DFT results

r2SCAN predicts that Fe5Ga2Si [C2/m] has a magnetic moment of 1.59 μB per atom.
r2SCAN predicts that LaIrAl2 [Cmcm] has a states at the Fermi level of 0.72 per eV per atom.